Compound; Symmetry; Method; K0 [GPa]
BaCaGaGe; No. 38; r2SCAN; 32
Ti4Mo; I4/m; r2SCAN; 121
silver hexachlororhenate; No. 148; r2SCAN+rVV10; 28
Sb2Te; No. 63; r2SCAN+rVV10; 56